Calculated properties

[DFT-HSE06] zinc-blende ZnTe: unit-cell volume (8 atoms) = 232.1 Å³